Sr2Mg3In4Al (space group P-4m2)
functional: r²SCAN
optical absorption per unit volume of a small spherical particle in water between 400 and 700 nm: 13 μm²/μm³
optical absorption per unit volume of a small spherical particle in water between 700 and 1350 nm: 5.8 μm²/μm³

chalcopyrite-type ZnGeP2
functional: PBE+D3
elastic constant C33: 128 GPa
elastic constant C44: 66.3 GPa
elastic constant C66: 65.5 GPa

WMoIr2Co4 (space group Amm2), +1% biaxial strain in the (001) plane
functional: MACE-MPA-0 (machine-learned potential)
volume: 12.9 Å^3/atom

Ti2CuAl2 (space group R3m), -1% uniaxial strain along [0001]
functional: r²SCAN
density of states within about 0.2 eV of the Fermi energy: 0.649 states/eV per atom
strain energy per atom: 1.109 meV atom⁻¹
σ (uniaxial, tension positive): -2.334 GPa

HfNi2B2 (space group I4/mmm)
functional: r²SCAN
main component V_zz of the EFG tensor at Hf: -0.75 ×10²¹ V/m²
Hf-site field-gradient asymmetry parameter: 0.00
size of the Hf NMR quadrupolar coupling C_Q: 61.0 MHz
highest nuclear quadrupole resonance frequency of hafnium: 13.1 MHz
main component V_zz of the EFG tensor at Ni: 0.53 ×10²¹ V/m²
Ni-site field-gradient asymmetry parameter: 0.00

Ca2Co2Ga (space group Immm)
functional: r²SCAN
formation energy from the elements: -0.07 eV/atom

R-3m AgInO2(01-12) on Pnma GeS(100)
functional: r²SCAN+rVV10
interface separation energy: 0.56 J/m^2
minimum interfacial distance: 2.10 Å
dipole-induced potential shift at the interface: -0.10 eV

ordered Mg0.5Cd0.5S (space group P3m1), at a temperature of 300 K
functional: r²SCAN
phonon thermal conductivity: 14 W/m-K
phonon thermal conductivity of the isotopically pure crystal: 14 W/m-K
lattice thermal conductivity of a polycrystal with 100 nm grains: 7.0 W/m-K
lattice contribution to the thermal diffusivity: 8.8 mm²/s
heat capacity at constant volume (C_v): 1.56 MJ/(m³ K)
specific-heat-weighted anharmonic phonon linewidth in percent of frequency: 1.1

Eu2RhIr3 (space group R-3m)
functional: r²SCAN
local magnetic moment on Eu: 6.69 Bohr magnetons
local magnetic moment on Rh: -0.26 Bohr magnetons
local magnetic moment on Ir: -0.41 Bohr magnetons

YSc2In3N6 (space group P-3m1)
functional: PBEsol
lowest optical-branch frequency at the BZ center (negative for an imaginary mode): 69.95 cm^-1

LuAl2Si2 (space group P-3m1), -0.8% biaxial strain parallel to (0001)
functional: PBEsol
calculated bandgap: 0.00 eV

Cd3BeS3Te (space group R3m)
functional: HSE06
remark: without LO-TO splitting
highest optical phonon frequency at Γ: 450 cm^-1

Nb3SBr7 (space group P3m1), H interstitial
functional: r²SCAN+rVV10, against HSE06's band edges
deepest defect level measured from the nearest band edge: 0.66 eV
donor level below the CBM: 0.94 eV
acceptor level above the VBM: 1.33 eV
E_f(H_i⁺, E_F = E_VBM): 0.78 eV

SrRuVO6 (space group P3)
functional: r²SCAN
main component V_zz of the EFG tensor at Sr: -4.31 ×10²¹ V/m²
Sr-site field-gradient asymmetry parameter: 0.02
size of the Sr NMR quadrupolar coupling C_Q: 31.8 MHz
highest nuclear quadrupole resonance frequency of strontium: 5.30 MHz
main component V_zz of the EFG tensor at Ru: 1.60 ×10²¹ V/m²
Ru-site field-gradient asymmetry parameter: 0.09

FeH2P2O7 (space group C2/c)
functional: r²SCAN+U
mean force-constant self-term for Fe: 161 N/m
mean force-constant self-term for H: 191 N/m
mean force-constant self-term for P: 1050 N/m
mean force-constant self-term for O: 408 N/m

Ni2PdP (space group I-4)
functional: r²SCAN
compression modulus: 206 GPa

film of Bi (0001) on δ-NbN (100)
functional: r²SCAN+rVV10
interface separation energy: 0.73 J/m^2
minimum interfacial distance: 2.99 Å
contact potential difference Φ(film) − Φ(substrate): 0.89 eV

C13H22O2 (space group P21)
functional: r²SCAN+rVV10
average Bader volume per C atom: 8.2 Å3
average Bader volume per H atom: 6.3 Å3
average Bader volume per O atom: 15.6 Å3

Li4Ta3NbO12 (space group R3), Nb-site vacancy
functional: HSE06
transition level ε(0/-5) measured from the VBM: 2.20 eV
transition level ε(0/-5) measured down from the CBM: 2.98 eV

ordered YTe0.5Se0.5 (space group P4mm), neutral Y-site vacancy (next to 4 Se and 2 Te), 32 atoms per supercell, pure elements as reference
functional: PBEsol
energy of formation: 1.48 eV

Ba2MgAs2 (space group Cmc21)
functional: HSE06 + spin-orbit coupling
electrical conductivity per relaxation time σ/τ of the undoped material at 900 K: 0.00088 ×10¹⁸ per Ω m s

Zr5TaCoGa2 (space group Cm), short dopant–dopant distance
functional: HSE06
density of states within about 0.4 eV of the Fermi energy: 0.720 states/eV per atom

SrIn3 (space group Cmcm)
functional: r²SCAN
interband imaginary permittivity ε″ at 0.5 eV: 67
interband imaginary permittivity ε″ at 0.75 eV: 47
interband imaginary permittivity ε″ at 1 eV: 47
interband imaginary permittivity ε″ at 1.25 eV: 40
interband imaginary permittivity ε″ at 1.5 eV: 30
interband imaginary permittivity ε″ at 2 eV: 22

In3B2AsSb4 (space group R3m)
functional: HSE06
volume: 26.6 Å^3/atom